Computed values

* GeO4U [I4_1/amd]: r2SCAN+U unit cell volume 328.6 Å³, number of atoms in the cell 24
* In3AsSb2 [Cm]: PBEsol unit cell volume (Z = 2) 299.7 Å³
* Sc4InN3 [P63/mmc]: r2SCAN unit cell volume 227.0 Å³, number of atoms in the cell 16, volume per atom 14.19 Å³
* Br6Cs2Zr [P-3m1]: r2SCAN unit cell volume (9 atoms) 328.0 Å³
* BIrRh [Fdd2]: r2SCAN unit cell volume (Z = 16) 577.4 Å³, volume per atom 12.03 Å³
* GeMoPd [P4/nmm]: MACE-MPA-0 (machine-learned potential) unit cell volume (6 atoms) 94.65 Å³, volume per atom 15.77 Å³
* Cu4Se7Si2TeZn2 [P1]: PBEsol unit cell volume (16 atoms) 342.9 Å³, volume per atom 21.43 Å³
* Al2Cl2Pt [P-3m1]: r2SCAN+rVV10 unit cell volume (5 atoms) 125.2 Å³, volume per atom 25.05 Å³
* FeSn4 [P4/mcc]: rVV10 unit cell volume 240.0 Å³, number of atoms in the cell 10
* InN: r2SCAN unit cell volume (Z = 2) 62.55 Å³, volume per atom 15.64 Å³
* AgBaCuSb2 [P4/nmm]: r2SCAN unit cell volume 252.2 Å³, number of atoms in the cell 10
* GeO12Sr4Ti3 [P4/m]: HSEsol unit cell volume 226.2 Å³, number of formula units Z 1, volume per atom 11.31 Å³
* MoO6W [Amm2]: rVV10 unit cell volume 205.6 Å³, number of formula units Z 2
* Ba3Ca2N6Si2 [C2/c]: r2SCAN unit cell volume 894.9 Å³, number of atoms in the cell 52
* FH2K3 [Immm]: PBEsol unit cell volume (Z = 2) 247.2 Å³, volume per atom 20.60 Å³
* Br4CrCs2 [P4/mmm]: r2SCAN+U+rVV10 unit cell volume (7 atoms) 293.3 Å³
* AlB3N4 [Pmm2]: GFN1-xTB (tight binding) (remark: doubtful: it relaxed to a cell whose proportions differ from the given one's by over 8%) unit cell volume 92.16 Å³, number of atoms in the cell 8
* AgFe [P4/mmm]: r2SCAN unit cell volume (2 atoms) 29.88 Å³, volume per atom 14.94 Å³
* K2AsSe3 [C2/m]: r2SCAN+rVV10 unit cell volume (Z = 4) 807.1 Å³
* MgCrN2 [Pna21]: r2SCAN unit cell volume 186.4 Å³, number of atoms in the cell 16
* In3SbSe2 [I4/mmm]: r2SCAN+rVV10 unit cell volume (Z = 2) 308.2 Å³, volume per atom 25.68 Å³
* Mn3Ni [Pm-3m]: PET-OMat-S (machine-learned potential) unit cell volume 45.16 Å³, number of atoms in the cell 4
* AlGaO6Sc2 [P2_1/c]: HSE06+D3 unit cell volume 187.8 Å³, number of atoms in the cell 20
* HfO8Si2Sn [Pmmm]: PBE unit cell volume (Z = 1) 126.0 Å³
* Al2CTe [P4_12_12]: r2SCAN unit cell volume (16 atoms) 305.6 Å³, volume per atom 19.10 Å³
* O6PbTa2 [P4/mmm]: r2SCAN unit cell volume 125.2 Å³, number of atoms in the cell 9, volume per atom 13.91 Å³
* Lu3O7Ta [Pnma]: r2SCAN unit cell volume (44 atoms) 558.8 Å³, volume per atom 12.70 Å³
* zinc-blende CdS: PBE unit cell volume (Z = 4) 207.0 Å³
* Fe2P2TaV [Pmn2_1]: r2SCAN unit cell volume (12 atoms) 142.4 Å³, volume per atom 11.87 Å³
* Cs2PbO3 [Cmcm]: HSE06+D3 unit cell volume 517.9 Å³, number of formula units Z 4
* AlCuHfNi [P-3m1]: r2SCAN+rVV10 unit cell volume (8 atoms) 115.7 Å³
* PtZn8 [I4/mmm]: MACE-MPA-0 (machine-learned potential) unit cell volume (Z = 2) 262.0 Å³